When Li4Sr3Si2N6 (No. 12) is calculated with HSE, the calculated minimum vertical gap between the valence and conduction bands is 3.23 eV and the calculated band-gap energy (incl. SOC) is 3.21 eV.
We ran HSE on LuCuOS (No. 129) and found that its calculated minimum vertical gap between the valence and conduction bands is 2.53 eV and its calculated band-gap energy (incl. SOC) is 2.51 eV.
When Ca2MnTaO6 (No. 2) is calculated with HSE, the calculated minimum vertical gap between the valence and conduction bands is 3.00 eV and the calculated band-gap energy (incl. SOC) is 2.92 eV.
We ran HSE on cubic Mg3As2 (No. 206) and found that its calculated minimum vertical gap between the valence and conduction bands is 2.05 eV and its calculated band-gap energy (incl. SOC) is 1.96 eV. When Mg3As2 (Ia-3) is measured, the band gap is 2.6 eV (cubic).